{"formula": "ZnBeTe2", "sg": "Pmn21", "xc": "r²SCAN+rVV10", "spontaneous polarization [μC/cm²]": 54.4, "upper-bound estimate of the polarization reversal barrier Eb [meV/atom]": 241, "polar well depth ΔE per atom (upper bound) [meV/atom]": 241, "upper bound on the ideal switching field [MV/cm]": 40.0, "excess energy of the non-polar reference phase over the polar crystal [meV/atom]": 241}
{"formula": "AlCu₄Hf", "sg": "F4̄3m", "xc": "r²SCAN", "remark": "metallic, and in good metals electrons carry most of the heat", "Wiedemann–Franz estimate of κe at T = 300 K [W/m·K]": 27, "Pugh's ratio B/G": 2.69, "vl [km/s]": 4.98, "transverse wave speed cT [km/s]": 2.48, "vm [km/s]": 2.78, "Debye temp. [K]": 347, "minimum lattice contribution to the thermal conductivity [W/m·K]": 0.97}
{"formula": "Mo₂PbTl₂O₈", "sg": "R3̄m", "xc": "r²SCAN", "effective hole mass parallel to the ab plane [m_0]": 1.9, "effective hole mass along the crystallographic c axis [m_0]": 3.9}
{"formula": "FeNbP", "sg": "Pnma", "case": "(112)-oriented surface, spin polarization neglected", "xc": "r²SCAN", "E_vac − EF [eV]": 4.37}